Computed values

Li₂AuGa [#216]; LDA; conventional cell volume (16 atoms): 222.7 Å³
Ba₄SbP [#123]; PBEsol; conventional cell volume (6 atoms): 238.5 Å³
ZnSnSSe [#8]; r2SCAN; unit cell volume (Z = 4): 473.1 Å³
CsAgF₂ [#123]; r2SCAN+D3(BJ); volume of the conventional unit cell (Z = 1): 83.87 Å³
CsInSiO₄ [#44]; r2SCAN; unit-cell volume (Z = 4): 522.2 Å³
Sr₂PtAg [#123]; r2SCAN; unit-cell volume: 107.5 Å³; number of atoms in the cell: 4; volume per atom: 26.88 Å³
Sr₂ThLi₂Se₅ [#12]; r2SCAN+SOC; unit cell volume: 527.7 Å³; number of formula units Z: 2
CoNiSn4 [R-3m]; HSE06; cell volume (hexagonal axes, Z = 3): 348.4 Å³; volume per atom: 19.36 Å³
SC16 copper monobromide; GFN1-xTB (tight binding); volume of the unit cell: 357.0 Å³; number of formula units Z: 8; volume per atom: 22.31 Å³
manganese disilicide [#140]; PBEsol; cell volume: 146.5 Å³; number of formula units Z: 4
CoPt₃Al₂ [#99]; MACE-MPA-0 (machine-learned potential); volume of the conventional unit cell (Z = 1): 84.25 Å³; volume per atom: 14.04 Å³
tin monocarbide [#194]; LDA; cell volume V (4 atoms): 79.06 Å³; volume per atom: 19.76 Å³